Calculated properties

PtCoO2 delafossite was studied in CHGNet 0.3.0 (machine-learned potential), where its cell volume (hexagonal axes) equals 128.9 Å³ and its number of atoms in the cell equals 12. trigonal Al3P2As in P3m1 was studied in DFT-r2SCAN, where its volume of the unit cell (Z = 1) equals 127.8 Å³ and its volume per atom equals 21.30 Å³.